## Ru2Sr2P2N [C2/m, monoclinic]
r²SCAN results
volume-normalized absorption cross section of a small nanosphere in water (400–700 nm): 17 μm²/μm³
volume-normalized absorption cross section of a small nanosphere in water (700–1350 nm): 6.5 μm²/μm³

## Ga5Au3Ca2 [Ibam, orthorhombic]
r²SCAN results
volume-normalized absorption cross section of a small nanosphere in water (400–700 nm): 22 μm²/μm³
volume-normalized absorption cross section of a small nanosphere in water (700–1350 nm): 4.5 μm²/μm³

## In4Pd6Ba [P-6m2, hexagonal]
r²SCAN results
volume-normalized absorption cross section of a small nanosphere in water (400–700 nm): 23 μm²/μm³
volume-normalized absorption cross section of a small nanosphere in water (700–1350 nm): 5.2 μm²/μm³

## AlIr2Sr2Si [P4mm, tetragonal]
r²SCAN results
volume-normalized absorption cross section of a small nanosphere in water (400–700 nm): 23 μm²/μm³
volume-normalized absorption cross section of a small nanosphere in water (700–1350 nm): 6.1 μm²/μm³